{"compound": "Cd₂SrAs₂", "space_group": "#164", "method": "r2SCAN with spin–orbit coupling", "remark": "The undoped crystal's own electrons and holes change the coefficient by 10 μV/K or more up to 10¹⁸ per cm³ at 900 K, and the second set's often at heavier doping and lower temperature too. Those values hang on the gap, and on giving electrons and holes the same relaxation time. r2SCAN usually makes a gap too narrow. HSE06 gives these bands a gap of 0.84 eV", "intrinsic a-axis thermopower at 600 K [μV/K]": -452, "intrinsic a-axis thermopower at 900 K [μV/K]": -333, "Seebeck coefficient S_c of the undoped material at 600 K [μV/K]": 94, "Seebeck coefficient S_c of the undoped material at 900 K [μV/K]": 228}
{"compound": "Zn4Ga", "space_group": "C2/m", "method": "r2SCAN meta-GGA", "single-crystal elastic constant C11 [GPa]": 209, "single-crystal elastic constant C12 [GPa]": 49.9, "single-crystal elastic constant C13 [GPa]": 53.3, "single-crystal elastic constant C22 [GPa]": 102, "single-crystal elastic constant C23 [GPa]": 61.3, "single-crystal elastic constant C33 [GPa]": 93.0}
{"compound": "Ba2SnTiO6", "space_group": "Fm-3m", "method": "rigid-ion Morse (force field)", "average volume per atom [Å^3/atom]": 13}
{"compound": "wurtzite aluminium nitride", "space_group": "#186", "system": "S_N-O_N pair", "method": "PBE0", "binding energy for O_N (q = +1) + S_N (q = +1) → (O_N–S_N) (q = +2) (> 0 is attractive) [eV]": -0.46, "binding energy for O_N (q = -1) + S_N (q = +1) → (O_N–S_N) (q = 0) (> 0 is attractive) [eV]": 1.23}
{"compound": "CoMgF₄", "space_group": "#121", "method": "r2SCAN+U shifted to the HSE06 gap", "refractive index in the long-wavelength limit": 1.49, "electronic dielectric constant": 2.22, "refractive index at a wavelength of 589 nm": 1.50, "static electronic birefringence": 0.005, "birefringence at 589 nm": 0.006, "Abbe's number": 81}
{"compound": "Al₈Bi₈SrBa₁₅O₄₈", "space_group": "#216", "system": "wavelength: 580, thickness: 500, diameter: 5, bias: 0, gap: HSE06, bands: semilocal", "method": "HSE06, with r2SCAN's spin-orbit correction", "theoretical photodiode band gap [eV]": 1.27}
{"compound": "Au₂Sc₂Ca", "space_group": "#127", "method": "r2SCAN meta-GGA", "3d-projected electron count per Sc site in the occupied bands": 1.9, "normalized first moment of the occupied Sc 3d projected density of states about E_F [eV]": -1.81, "5d-projected electron count per Au site in the occupied bands": 9.6, "normalized first moment of the occupied Au 5d projected density of states about E_F [eV]": -5.08}
{"compound": "Al₅Ni₂Ti₄", "space_group": "#10", "method": "r2SCAN meta-GGA", "hyperbolic bandwidth [eV]": 0.00, "mean imaginary part of the interband dielectric function from 800 to 2500 nm": 44}